DFT results

r2SCAN+D3(BJ) predicts that monoclinic ZrTiSe4 (space group No. 10) has a mean Ti-site bond distance (CN = 6) of 2.575 Å.